LiBa2AsO (P21/m) by r2SCAN+rVV10 → CBM effective mass 0.53 m_e
Ba3GdIrO6 (R-3c) by DFT (r2SCAN) → CBM effective mass 1.20 m_e
C7H10N6O8S (P-1) by r2SCAN+rVV10 → CBM effective mass 13.00 m_e
NaLi2I3Br6 (C2/m) by DFT-PBEsol → CBM effective mass 0.33 m_e
Ca2MnAl2Si3O12(OH) (P21/m) by r2SCAN+U → CBM effective mass 14.00 m_e
ScGa2AlN4 (Pm) by DFT (LDA) → CBM effective mass 0.28 m_e
Lu2C3N6 (C2/m) by optB88-vdW → CBM effective mass 0.76 m_e
Rb2K2ZnP2 (R-3m) by r2SCAN+rVV10 → CBM effective mass 0.30 m_e